Simulation summary

We ran r2SCAN+rVV10 on andalusite-type Al2GeO5 and found that its theoretical band gap is 4.44 eV.
When monoclinic Ca2MgAu2Ga3 in Cm, #8 is calculated with DFT-r2SCAN, the states at the Fermi level is 0.41 per eV per atom.
We ran DFT-HSE06 on monoclinic RaGdF5 in C2/c, #15 and found that its theoretical band gap is 8.93 eV.
When O vacancy in Na5Nd4Si4O16F in I-4 (site 8g at 0.05 0.18 0.22, in the growth that favours it most) is calculated with r2SCAN with HSE06 band edges (remark: further charges may be stable), the formation energy with Fermi level at valence band top (charge +2) is -6.28 eV, the formation energy with Fermi level at valence band top (charge +1) is -2.14 eV and the formation energy with Fermi level at valence band top (charge 0) is 1.03 eV.